## SiO2 (space group P6222)
MACE-MPA-0+D3(BJ) (machine-learned potential) results
ΔE (vs. P1 phase): -50.89 meV per atom